DFT results

At the r2SCAN level, BaAgAl [P21/c] shows a formation energy of -0.26 eV per atom.

At the PBEsol level, Cu2Ga2Al [P-3m1] shows a resistivity times mean free path, ρλ (along c) of 8.153 10⁻¹⁶ Ω m².

At the r2SCAN level, PbCuAsO4 [P-1] (at 600 K) shows a lattice thermal conductivity (a) of 1.1 W/(m K), a lattice thermal conductivity (b) of 0.86 W/(m K) and a lattice thermal conductivity (c) of 1.0 W/(m K).

At the r2SCAN level, SrZnF4 [P21/c] shows an energy above hull of 16 meV/atom, a cohesive energy of 4.53 eV/atom and a density of 4.58 g/cm³.

According to r²SCAN-L, CaRh2Ge2 [I4/mmm] has a theoretical band gap of 0.00 eV.

At the r2SCAN level, Ba2Pt6GaAl [R-3m] shows an absorption of a small sphere in water (400 to 700 nm) of 15 μm²/μm³ and an absorption of a small sphere in water (700 to 1350 nm) of 4.6 μm²/μm³.

According to r²SCAN+rVV10, C14H20MnN2O10 [P-1] has a shear modulus of 9.4 GPa, a Young's modulus of 24.7 GPa, a Poisson ratio of 0.31, a density of 1.75 g/cm³, a hydrostatic bulk modulus of 16.8 GPa and a universal anisotropy index of 3.3.

According to r²SCAN+rVV10 shifted to the HSE06 gap, C15H13Cl2N3O5 [Cc] has a refractive index at long wavelengths of 1.74, an electronic permittivity of 3.03, a refractive index at 589 nm of 1.78, a birefringence at long wavelengths of 0.086, a birefringence at 589 nm of 0.094 and a Abbe number of 29.